compound & symmetry & case & theory & remark & result \\
\hline
C3H9F6N3O2V2 & P2221 & - & r²SCAN+U+rVV10 shifted to the HSE06 gap & - & long-wavelength index of refraction 1.60; ion-clamped dielectric constant 2.56; refractive index at 589 nm 1.62; Δn (long-wavelength limit) 0.192; optical birefringence at 589 nm 0.204; Abbe no. 47 \\
rhombohedral CuSiO3 & R-3, #148 & - & r2SCAN & - & magnetization M 0.20 Bohr magnetons per atom \\
monoclinic SrAg2GeSe2S2 & C2, #5 & - & r2SCAN & - & C44 15.9 GPa; C55 9.2 GPa; C66 18.8 GPa; C15 0.8 GPa; C25 -2.6 GPa; C35 2.5 GPa \\
hexagonal Mn3Fe2Ge3 & P6_3/mcm, #193 & - & r2SCAN & metallic, and in good metals electrons carry most of the heat & bulk modulus divided by modulus of rigidity 2.32; P-wave velocity VP 4.86 km s⁻¹; transverse sound velocity 2.54 km s⁻¹; Debye velocity 2.84 km s⁻¹; TD 354 K; minimum lattice thermal conductivity κ_min 0.97 W m⁻¹ K⁻¹ \\
tetragonal NdOCl & P4/nmm, #129 & vacant O site (Va(O)), under the most favorable growth conditions for the defect & r²SCAN with HSE06 band edges & further charges may be stable & defect formation energy at the valence band maximum (q = +2) -7.36 eV; defect formation energy at the valence band maximum (q = +1) -4.16 eV; defect formation energy at the valence band maximum (q = 0) 0.04 eV \\
B–C glass (52 at.% B and 48 at.% C, ρ = 2.981 g/cm³) & - & - & r²SCAN+rVV10 & a learned potential made the glass; the glass is under strong stress & pressure P 24.1 GPa \\
tetragonal BaYSe2F & P4/mmm, #123 & electron transport & r²SCAN with spin–orbit coupling & - & largest ratio of power factor to scattering time at 300 K 3.6 ×10¹⁰ W/(m K² s); largest ratio of power factor to scattering time at 600 K 12 ×10¹⁰ W/(m K² s); largest ratio of power factor to scattering time at 900 K 25 ×10¹⁰ W/(m K² s) \\
trigonal Cr2SeS3 & P3m1, #156 & (0001) surface, S termination above Cr, S and Se, from the bulk band edges & r²SCAN+rVV10 & - & surface ionization potential (IP) 6.09 eV \\